Calculations on BaP3 (space group C2/m) with HSE06 hybrid DFT yield a theoretical VBM–CBM gap of 1.17 eV.